DFT results

MgIr<sub>2</sub>In (Fm-3m) by DFT-LDA => cell volume (16 atoms) 244.8 Å³
La3YTi4O12 (Im-3m) by GGA-PBEsol => cell volume 471.0 Å³, number of atoms in the cell 40